First-principles data

| Formula | Space group | Method | Remark | Total energy with respect to the P3m1-ordered phase [meV per atom] |
|---|---|---|---|---|
| Hf3TiP4 | P-3m1 | TM | doubtful: it includes the strain energy of another functional's geometry | 2.440 |